Computed values

LaRu2Si2 in I4/mmm, wavelength: 633, thickness: 10 by r2SCAN -> lowest principal plasma energy 3.40 eV, 633 nm reflectivity 47 %, −ε_1/ε_2 at 633 nm 0.00, CIE 1976 lightness (L*) 74, CIELAB red–green component -2, b* 10
Mg5Hg4Sb in P4/mmm by r2SCAN+rVV10, from the optical spectrum -> plasma frequency ω_p of the free electrons 8.36 eV
Nb3AsTeI5 in Pm by r2SCAN+rVV10 -> heat of formation -0.58 eV atom⁻¹
HfZrTi2NbN5 in Imm2, uniaxially strained by +2% along [010], zero transverse strain by PBEsol -> N(E) within ~0.2 eV of E_F 0.406 states/eV per atom, strain energy E_s 7.562 meV per atom, σ (uniaxial, tension positive) 11.52 GPa